- MnSe₄V (P2/m, monoclinic): r2SCAN+rVV10 mean Bader basin volume (Mn) 10.1 Å³, mean Bader basin volume (V) 9.9 Å³, mean Bader basin volume (Se) 26.1 Å³
- BaAuAl3 (I4mm): r2SCAN volume 23.0 Å³/atom
- NaNi₂O₁₀P₃ (P2₁/m, monoclinic): r2SCAN+U Curie Weiss temperature -1.3 K
- Ga₃RhSn₂Y₃ (P-62m, hexagonal): r2SCAN states at the Fermi level per eV per atom of its element (Y 4d) 0.45, states at the Fermi level per eV per atom of its element (Rh 4d) 0.51, states at the Fermi level per eV per atom of its element (Ga 4s) 0.080, states at the Fermi level per eV per atom of its element (Ga 4p) 0.16, states at the Fermi level per eV per atom of its element (Sn 5s) 0.040, states at the Fermi level per eV per atom of its element (Sn 5p) 0.11
- L12 Fe₃Ge, -0.8% biaxial strain in the (001) plane: BLYP net moment 1.61 μB/atom; vs experiment: unstrained Fe3Ge (cubic L1_2 (ε1), Pm-3m): saturation moment per atom = 1.65 μB (0 K)
- L12 Ni₃Si (100) on top of monoclinic Bi₂O₃ (10-1): r2SCAN+rVV10 with HSE06 band edges (remark: this method failed a lab check: a barrier's change between two metals on one substrate) electron barrier 0.970 eV, hole barrier 2.09 eV
- BiFeO₆Tl₂ (C2/c, monoclinic): r2SCAN+U electrons per atom (filled shells, Tl 6s) 0.8, band centre from the valence band top (filled shells, Tl 6s) -5.55 eV, electrons per atom (filled shells, Tl 6p) 0.8, band centre from the valence band top (filled shells, Tl 6p) -3.16 eV, electrons per atom (filled shells, Bi 6s) 1.7, band centre from the valence band top (filled shells, Bi 6s) -8.12 eV
- CsRbCl6 (P2/m): r2SCAN+rVV10 electron density of states mass 5.8 m_e, effective density of conduction states at 300 K 3.5e+20 per cm³, distance to the next conduction band 0.11 eV, hole mass 7.0 m_e, hole density of states mass 7.3 m_e, effective density of valence states at 300 K 5e+20 per cm³
- SbScTe₃ (R3m, rhombohedral), temperature: 300: Boltzmann equation in r2SCAN+rVV10 mean lattice thermal conductivity at 300 K by the Boltzmann equation in r2SCAN 2.77 W/(m K), lattice thermal conductivity in r2SCAN with dispersion forces at 300 K in the worst direction 1.29 W/(m K), ratio of the best direction's lattice thermal conductivity to the worst's at 300 K by the Boltzmann equation in r2SCAN 2.72, mean width of the phonons, as a share of their frequency, in r2SCAN with dispersion forces at 300 K 1.7 %, share of the lattice thermal conductivity that is tunnelling between modes at 300 K by the Boltzmann equation in r2SCAN 2.18 %
- In₀.₃₇₅Al₀.₃₇₅Ga₀.₂₅As/In₀.₈₁₂₅Ga₀.₁₈₇₅As₀.₇₅P₀.₂₅ heterojunction, coherently strained to (110)-oriented InP: HSE06 with spin–orbit coupling electron barrier from the first layer into the second -0.306 eV, hole barrier from the first layer into the second -0.134 eV, computed first layer's gap 1.128 eV, computed second layer's gap 0.688 eV
- Mn₃Ni₁₂Sn (P4/mmm, tetragonal): r2SCAN states at Fermi level with spin-orbit coupling 0.54 per eV per atom
- Cs₃IO₅ (Cmcm, orthorhombic), electron transport: r2SCAN with spin–orbit coupling Seebeck coefficient at 300 K (doping 1e+18 per cm³) -433 μV/K, Seebeck coefficient at 300 K (doping 1e+19 per cm³) -240 μV/K, Seebeck coefficient at 300 K (doping 1e+20 per cm³) -85 μV/K, Seebeck coefficient at 300 K (doping 1e+21 per cm³) -28 μV/K